Calculated properties

triclinic C36H26Cd2Cl4N8 (No. 2) by r2SCAN+rVV10 => computed least direct gap 2.28 eV
tetragonal Ni2 Si2 Sm1(100) slab (No. 139), t_film = 4.0 Å by PBEsol => computed band gap 0.00 eV
tetragonal Hf1 Te4 (No. 124) by Boltzmann equation in r2SCAN => share of the lattice thermal conductivity that is tunnelling between modes at 300 K by the Boltzmann equation in r2SCAN 2.37 %, mean width of the phonons, as a share of their frequency, at 300 K by the Boltzmann equation in r2SCAN 1.33 %
melt-quenched amorphous Si18.6Al7.8La6.3Sr4.5O62.8 by r2SCAN+rVV10 (remark: a learned potential made the glass; this method failed its lab check; its conductivities tend to be low) => Allen-Feldman thermal conductivity (600 K) 0.865 W/(m K)
monoclinic Nd2 O4 (No. 12) by r2SCAN => elastic constant (C44) 64.2 GPa, elastic constant (C55) 79.2 GPa, elastic constant (C66) 68.1 GPa, elastic constant (C15) -12.2 GPa, elastic constant (C25) 7.2 GPa, elastic constant (C35) 22.1 GPa
triclinic Cr2 Cu1 O6 (No. 2) by r2SCAN => energy above hull 72 meV/atom, cohesive energy 4.72 eV/atom, density 4.00 g/cm³
monoclinic Ca2 Se1 Te3 Zn2 (No. 8) by r2SCAN+D4 => mean electron mass 0.27 m_e
Pnma Ni2Si(001) on P2/c ScTaO4(110) by r2SCAN+rVV10 (remark: this method failed a lab check: work of separation) => work of separation 1.74 J/m²
LiMg3Pt4 (P4/mmm), (201) surface by RPBE => adsorption energy of CO by RPBE -1.453 eV
monoclinic Ag1 Cr3 Se8 (No. 12), moments aligned ferromagnetically by r2SCAN => net moment 0.31 μB/atom
tetragonal Be1 Mg1 S2 (No. 122), Al_Be by HSE06 (remark: further charges may be stable) => transition level above valence band (+1/-1) 4.07 eV, transition level below conduction band (+1/-1) 0.11 eV
monoclinic Al3 Ba2 Cu6 Eu1 (No. 12) by PBEsol => density 5.791 g/cm³, mean distance to the nearest neighbour 2.614 Å, lattice constant a 7.410 Å, lattice constant b 12.83 Å, lattice constant c 5.913 Å, β of the conventional cell 114.9 °
K6CaPbSc4S12 (P-1) by HSE06 => density 3.01 g/cm³
Ag9ZnIn2 (P4/mmm) by r2SCAN => states at the Fermi level 0.25 per eV per atom
IrIn2BiO8 (Cmmm) by BEEF-vdW (remark: doubtful: it includes the strain energy of another functional's geometry) => energy of formation -1.12 eV/atom
tetragonal Au3 Bi1 Ga4 Sr2 (No. 115) by r2SCAN => density 9.12 g/cm³